DFT results

r2SCAN gives LaMg₄Rh₂ (P4₂/mnm) a shear modulus μ of 24.0 GPa, a Young's modulus of 64.4 GPa, a Poisson's ratio (μ) of 0.34, a mass density of 5.11 g/cc, a bulk modulus of 68.1 GPa and an AU of 2.5. r²SCAN+rVV10 predicts that La₄SiTe₃ (I4/mmm) has a shortest La–Si distance of 3.02 Å and a shortest La–Te distance of 3.21 Å.